First-principles data

We ran harmonic phonons (r2SCAN+U, with PBEsol+U's Born charges) on CuBe4O5 [P42/mmc] and found that its wavenumber of the largest imaginary mode at the r²SCAN+U level (written as negative, 0 if absent) is 0 cm-1, its highest lattice vibrational frequency from r2SCAN with a Hubbard U correction is 1068 cm-1, its mean phonon wavenumber at the r²SCAN+U level is 568 cm-1, its ω_upper/ω_lower of the lowest-lying phonon gap (r2SCAN+U, 1 if none) is 1, its zero-point energy (r2SCAN+U) is 105.6 meV atom⁻¹ and its phonon entropy at 298 K calculated with r²SCAN+U is 91 J/(mol K).
When O3-LiCrO2 is calculated with harmonic phonons (r2SCAN+U, with PBEsol+U's Born charges), the wavenumber of the largest imaginary mode at the r²SCAN+U level (written as negative, 0 if absent) is 0 cm-1, the highest lattice vibrational frequency from r2SCAN with a Hubbard U correction is 690 cm-1, the mean phonon wavenumber at the r²SCAN+U level is 401 cm-1, the ω_upper/ω_lower of the lowest-lying phonon gap (r2SCAN+U, 1 if none) is 1, the zero-point energy (r2SCAN+U) is 74.6 meV atom⁻¹ and the phonon entropy at 298 K calculated with r²SCAN+U is 56.4 J/(mol K).
When delafossite CuFeO2 [R-3m] is calculated with harmonic phonons (r2SCAN+U, with PBEsol+U's Born charges), the wavenumber of the largest imaginary mode at the r²SCAN+U level (written as negative, 0 if absent) is 0 cm-1, the highest lattice vibrational frequency from r2SCAN with a Hubbard U correction is 729 cm-1, the mean phonon wavenumber at the r²SCAN+U level is 327 cm-1, the ω_upper/ω_lower of the lowest-lying phonon gap (r2SCAN+U, 1 if none) is 1.09, the zero-point energy (r2SCAN+U) is 60.8 meV atom⁻¹ and the phonon entropy at 298 K calculated with r²SCAN+U is 88.4 J/(mol K). Measurements on it find a standard entropy of 88.9 J/(mol K) (298 K).